[PBEsol+DMFT] Mg2FeGa3 (P63/mmc), (10-10) surface, 9.0 Å film: electronic specific heat coefficient = 27.360 mJ/(mol K²)
[PBEsol+DMFT] As1 Ba1 Ge1 Rh2 (I4mm): electronic specific heat coefficient = 5.785 mJ/(mol K²)
[PBEsol+DMFT] NiPt intermetallic (C2/m): electronic specific heat coefficient = 16.676 mJ/(mol K²); vs measured: Pt0.5Ni0.5 (alloy, disordered fcc, Fm-3m): Sommerfeld coefficient 12.81 mJ/(mol K²) (polycrystal, disordered, low-temperature specific heat)
[PBEsol+DMFT] IrCoAl2 intermetallic (P4/mmm): electronic specific heat coefficient = 5.488 mJ/(mol K²)
[PBEsol+DMFT] Ti2NbZn (I4/mmm): electronic specific heat coefficient = 13.572 mJ/(mol K²)
[PBEsol+DMFT] Sc3NiZn2 intermetallic (P4/mmm): electronic specific heat coefficient = 10.548 mJ/(mol K²)
[PBEsol+DMFT] V3Nb3Ge2Si (P-62m): electronic specific heat coefficient = 46.989 mJ/(mol K²)
[PBEsol+DMFT] Rh5Co intermetallic (P-3m1): electronic specific heat coefficient = 36.024 mJ/(mol K²)